Calculated properties

[DFT-HSE06] pyrite-type ruthenium(IV) sulfide in Pa3̄: hole Fermi surface complexity factor (HSE06) = 7.8, smallest eigenvalue of the HSE06 hole effective mass tensor = 2.34 m₀, maximum effective mass of holes over all directions with the HSE06 hybrid functional = 2.34 m₀, minimum vertical separation between the two highest valence bands near the VBM (HSE06) = 0.00 eV, assured valence-band Fermi surface complexity factor Nv*K* from HSE06 = 4.6, assured hole density-of-states effective mass (HSE06) = 6.38 m₀